V2TaNbC4 (Pmm2) was studied in hybrid DFT (HSE06), where its cell volume V equals 79.52 Å³, its number of formula units Z equals 1 and its volume per atom equals 9.940 Å³.